Ru7Al [Fm-3m] / GFN1-xTB (tight binding) / volume of the unit cell: 429.9 Å³ / number of atoms in the cell: 32 / volume per atom: 13.43 Å³
hexagonal Zr₆NiIn₂ [P6̄2m, no. 189] / r²SCAN / cell volume (Z = 1): 194.7 Å³
orthorhombic Mg₂GeO₄ [Imma, no. 74] / r²SCAN / cell volume V (28 atoms): 289.0 Å³
LaYIn6 [P4/mmm] / r²SCAN / unit cell volume: 206.5 Å³ / number of formula units Z: 1
half-Heusler ZrCoSb / LDA / unit cell volume (12 atoms): 213.2 Å³
rhombohedral Co₃AgPd₂Sb₆ [R3̄, no. 148] / HSE12 / cell volume (hexagonal axes, Z = 3): 672.1 Å³
Y2CuAs2 [P63/mmc] / PBEsol / unit cell volume: 203.0 Å³ / number of formula units Z: 2
triclinic Ag₄Tl₄S₆TeSe [P1, no. 1] / SevenNet-0 (machine-learned potential) / unit-cell volume: 444.9 Å³ / number of formula units Z: 1
Sr2HfZrO6 [Fm-3m] / PBEsol / volume of the unit cell (40 atoms): 559.2 Å³
AuPd2 [I4/mmm] / PBEsol / unit cell volume: 91.97 Å³ / number of formula units Z: 2
trigonal Pt₂Cd [P3̄m1, no. 164] / MS0 / volume of the unit cell (Z = 1): 47.54 Å³
cubic CuAl₃ [Pm3̄m, no. 221] / LDA / unit-cell volume: 57.46 Å³ / number of atoms in the cell: 4 / volume per atom: 14.36 Å³
tetragonal CaLa₂InS [P4/mmm, no. 123] / HSE06 / unit cell volume: 161.8 Å³ / number of formula units Z: 1 / volume per atom: 32.35 Å³
tetragonal KBCl₄ [I4₁/a, no. 88] / r²SCAN+rVV10 / volume of the unit cell (Z = 4): 590.9 Å³
VCoSb [F-43m] / r²SCAN / unit cell volume: 196.3 Å³ / number of formula units Z: 4 / volume per atom: 16.36 Å³
tetragonal Cd₉Te₇Se₂ [P4̄m2, no. 115] / r²SCAN+rVV10 / unit cell volume: 2372 Å³ / number of formula units Z: 4 / volume per atom: 32.95 Å³
monoclinic Y₃BiS₆ [P2₁, no. 4] / r²SCAN / cell volume V (20 atoms): 481.2 Å³
Sn4O5 [I4/m] / LDA / unit cell volume: 281.1 Å³ / number of formula units Z: 2
tetragonal HfZrSiGeO₈ [I4̄, no. 82] / MACE-MPA-0 (machine-learned potential) / volume of the unit cell (24 atoms): 250.0 Å³
beta-Nb₃Br₈ / r²SCAN+rVV10 / unit cell volume (hexagonal axes, 66 atoms): 1701 Å³
GeBiF5 [C2/c] / PBEsol / unit cell volume (28 atoms): 543.0 Å³ / volume per atom: 19.39 Å³
CaPdGa2Si [C2] / HSE06 / unit cell volume (Z = 2): 183.6 Å³ / volume per atom: 18.36 Å³
trigonal CaCuNiF₆ [P3̄1c, no. 163] / PBE+U / cell volume (18 atoms): 238.0 Å³
Mg6NbO8 [Pmma] / r²SCAN / volume of the conventional unit cell: 610.8 Å³ / number of formula units Z: 4